Computed values

Compound, Space group, Functional, "Unit-cell volume (hexagonal axes, 36 atoms) [Å³]", Volume per atom [Å³]
Zn₃SSe₂, "R3, No. 146", MACE-MPA-0 (machine-learned potential), 813.5, 22.60